Simulation summary

r2SCAN+rVV10 gives Mg(NO3)2·2H2O(100) surface (P21/c, monoclinic) (O termination above H) an E_cleav of 30.8 meV/Å^2 and a directionally averaged tensile surface stress of -0.4 N/m.
r2SCAN+rVV10 gives the (0001) surface of SbSiSe3 (R-3) (ending in 3 Se over Si) an E_cleav of 17.7 meV/Å^2 and a directionally averaged tensile surface stress of 0.1 N/m.
r2SCAN+rVV10 gives the (001) facet of claudetite II (arsenic trioxide) (P21/c, monoclinic) (AsO termination above AsO and O) an E_cleav of 19.6 meV/Å^2 and a directionally averaged tensile surface stress of -0.1 N/m.